Computed values

V2Ta3AgO13 (P1, #1) / r2SCAN+rVV10 / unit-cell volume (19 atoms) 275.5 Å³ / volume per atom 14.50 Å³
GaZnCu2Te4 (Fmm2, #42) / r²SCAN / unit cell volume (32 atoms) 862.6 Å³